C₁₀H₁₀N₄O₂ (space group No. 2); r²SCAN+rVV10; electron effective mass 11.00 mₑ